Calculated properties

TiMnRh2 (P4/mmm)
functional: r2SCAN+SOC
m_orb(Ti) for M ∥ c: -0.010 μ_B

Ag (110) contact to Ca2GeO4 (100)
functional: r2SCAN+rVV10 with HSE06 band edges
remark: this method failed a lab check: a barrier's change between two metals on one substrate
Schottky barrier Φn: 2.30 eV
Schottky barrier Φp: 3.15 eV

Nb11Ga4 (P2/m), (10-1) surface
functional: r2SCAN
remark: on the Nb3Ga side of (10−1), next to Nb
energy barrier for H2 dissociation from the molecularly adsorbed state (r²SCAN): 0.00 eV
r2SCAN energy of H2 fragments coadsorbed on neighboring sites: -1.64 eV

YMg2Pt (Cmcm, no. 63)
functional: r2SCAN
N(EF) with SOC: 0.51 per eV per atom
cohesive energy including spin-orbit coupling: 3.90 eV/atom

LaCo2SbN (Cmcm, no. 63)
functional: r2SCAN
electron occupation of the 5d subshell per lanthanum atom: 2.0
EF-referenced center of mass of the occupied La 5d partial DOS: -3.02 eV
electron occupation of the 4f subshell per lanthanum atom: 0.2
EF-referenced center of mass of the occupied La 4f partial DOS: -1.95 eV
electron occupation of the 3d subshell per cobalt atom: 7.8
EF-referenced center of mass of the occupied Co 3d partial DOS: -2.05 eV

Sr3In6Sn5 (Pmmn, no. 59), 119Sn Mössbauer resonance
functional: r2SCAN
site-averaged isomer shift δIS (CaSnO3 or SnO2 reference): 2.27 mm/s

GaB4P5 (R3m, no. 160), -0.5% equibiaxial strain in (0001)
functional: r2SCAN
lattice parameter a: 3.302 Å
unit-cell edge length c: 41.45 Å
mass per unit volume: 3.408 g/cm3
average nearest-neighbour interatomic distance: 1.992 Å
shortest bond length from P to its first coordination sphere: 1.957 Å
d_max from P to its first coordination shell: 2.010 Å

LuB2C2 (P4/mbm), dilute Cu solute
functional: r2SCAN
enthalpy of solution of Cu: 1.77 eV
enthalpy of solution of Cu at saturation: 1.78 eV
ΔV_rel(Cu): 2.0 Å3
enthalpy of solution at saturation relative to that from the pure element: 0.01 eV

Sr3Fe2GaO9 (P-3m1, no. 164)
functional: r2SCAN+U
real dielectric function ε1(633 nm): 2.6
dielectric loss factor ε″ at 633 nm wavelength: 4.2

BaHgZn2 (R3m, no. 160)
functional: RPA@r2SCAN
formation energy: -0.2 eV/atom

V6F13 (P-1, no. 2)
functional: r2SCAN+U
first-neighbor distance r(V–F): 1.93 Å

ordered Ge0.5Sn0.5S0.75Se0.25 (Cm, no. 8)
functional: SevenNet-l3i5 (machine-learned potential)
min. optical phonon freq. at Γ (imag. as negative): 51.01 cm⁻¹

FeWP2 (P-6m2, no. 187)
functional: PBEsol
mean atomic volume: 13 A^3/atom

LiCuSb (P4/nmm)
functional: phonons alone in r2SCAN, at 300 K
r2SCAN electron mean free path at 300 K: 10.6 nm

Sr2CaLaTe4 (P2/m, no. 10)
functional: r2SCAN+rVV10
CIELAB lightness L*: 47
color coordinate a*: -1
CIE b*: -11
chroma (C*ab): 11

Zn (0001) in contact with V-ended VB2 (0001) (aluminium diboride type)
functional: r2SCAN+rVV10
ideal work of separation: 3.53 J m-2
effective work of adhesion min(W_sep, 2γ_metal): 1.15 J m-2
contact angle: 0 deg
interface distance d_int: 2.16 Å

chalcopyrite CdSnAs2, O_As defect
functional: r2SCAN+rVV10 with HSE06 band edges
E(0/+) - E_VBM: 0.27 eV
E_CBM - E(0/+): 0.00 eV

ScIr3Si7 (R-3c, no. 167), electrons in the conduction band
functional: HSE06+SOC
peak τ-scaled power factor σS²/τ at 300 K under the constraint abs(S) ≥ 100 μV K⁻¹: 9.2 ×10¹⁰ W/(m K² s)

BaDy2MnO5 (Pnma, no. 62)
functional: HSE06
remark: 4f levels left out
calculated E_gap: 2.9 eV

Na4MnTeO6 (C2, no. 5)
functional: r2SCAN+U
electron density-of-states effective mass: 0.44 m_0
Nc at 300 K: 7.4e+18 per cm³
E(next same-spin CB) − E(lowest CB): 1.59 eV
hole effective mass mp*: 28 m_0
mh* (DOS): 20 m_0
NV (300 K): 2.2e+21 per cm³

MgZrF6 (R-3, no. 148)
functional: r2SCAN+U, scaled to measurement
Mn²⁺ emission energy (r2SCAN+U): 2.10 eV

La3Rh2Sn7 (Cmmm, no. 65)
functional: r2SCAN
La 5d projected DOS at the Fermi level (states/eV per La atom): 0.60
La 4f projected DOS at the Fermi level (states/eV per La atom): 0.12
Rh 4d projected DOS at the Fermi level (states/eV per Rh atom): 0.53
Sn 5s projected DOS at the Fermi level (states/eV per Sn atom): 0.054
Sn 5p projected DOS at the Fermi level (states/eV per Sn atom): 0.34

Ga5Al (P21/m, no. 11)
functional: r2SCAN
mean atomic volume: 18 A^3/atom

Hf3Si2 (P4/mbm, no. 127)
functional: r2SCAN
total e–ph coupling constant: 0.40
percentage of the electron-phonon coupling constant λ from the three lowest branches: 20 %
superconducting Tc: 0.34 K
Tc^aniso: 0.45 K
Tc^McMillan: 0.39 K
Allen–Dynes Tc: 0.40 K